r²SCAN+SOC run on Ca6Mg3CdAl2 in I4mm, #107 finished: volume of the conventional unit cell (24 atoms) = 686.4 Å³
DFT (r2SCAN) run on Fr2Na3LiP2 in Pm finished: conventional cell volume = 249.0 Å³, number of formula units Z = 1, volume per atom = 31.12 Å³
DFT (r2SCAN) run on Ti2TaMo4 in R-3m finished: unit cell volume (hexagonal axes, Z = 3) = 336.0 Å³
DFT (r2SCAN) run on VTcGa in P4/mmm finished: volume of the unit cell (Z = 2) = 84.90 Å³, volume per atom = 14.15 Å³